DFT (r2SCAN) gives Sr2Pt4SnSi3 (P-4m2) a conventional cell volume of 194.4 Å³ and a number of formula units Z of 1.
r2SCAN+rVV10 predicts that monoclinic S12Sn2Ti5 (C2/m) has a cell volume V (Z = 2) of 798.8 Å³ and a volume per atom of 21.02 Å³.
DFT (PBEsol) gives orthorhombic BMgNi (Pnma) a unit cell volume (Z = 4) of 137.6 Å³.
r2SCAN+rVV10 predicts that monoclinic BrSeZn (P2/m) has a unit cell volume of 156.5 Å³ and a number of formula units Z of 2.
PET-MAD-S 1.6 (machine-learned potential) gives Nb6MoW3 (Amm2) a cell volume of 345.4 Å³ and a number of formula units Z of 2.
DFT (PBEsol) gives γ-MoNi3 a volume of the unit cell of 91.39 Å³ and a number of formula units Z of 2.
DFT (PBEsol) predicts that SrZrO3 (P4/mbm) has a volume of the conventional unit cell (10 atoms) of 137.9 Å³.
DFT (r2SCAN) gives tetragonal Au2Cu2Mn4N (I4/mmm) a conventional cell volume of 244.6 Å³, a number of atoms in the cell of 18 and a volume per atom of 13.59 Å³.
DFT (r2SCAN) gives cubic O7P2Zr (Pa-3) a conventional cell volume of 607.6 Å³ and a number of formula units Z of 4.
PET-MAD-S 1.6 (machine-learned potential) gives Ti3Ta2NbC6 (P3m1) a unit-cell volume of 128.2 Å³ and a number of formula units Z of 1.
DFT (r2SCAN) gives trigonal CuNaTe2Zn (P3m1) a unit cell volume (Z = 1) of 128.9 Å³.
Stillinger-Weber (force field) predicts that rhombohedral Cd4HgSeTe4 (R3m) has a unit cell volume (hexagonal axes) of 978.0 Å³ and a number of formula units Z of 3.
PET-MAD-S 1.6 (machine-learned potential) gives tetragonal Au2CuTe4Ti (I-42m) a volume of the conventional unit cell (16 atoms) of 464.5 Å³.
PET-OMat-S (machine-learned potential) predicts that hexagonal KO (P-62m) has a unit cell volume of 226.5 Å³, a number of atoms in the cell of 12 and a volume per atom of 18.88 Å³.
DFT (r2SCAN) predicts that Li5GaGe2O8 (P21) has a unit cell volume (32 atoms) of 345.3 Å³ and a volume per atom of 10.79 Å³.
DFT (r2SCAN) gives tetragonal BaCaOSb2Sr2 (I4mm) a cell volume V (14 atoms) of 438.9 Å³.